{"compound": "cubic ScF3(110) grown on cubic Ge(110)", "method": "r2SCAN+rVV10", "separation work [J m-2]": 0.813, "minimum distance across the interface d_min [angstrom]": 1.99, "interface dipole potential step ΔV [eV]": 1.26}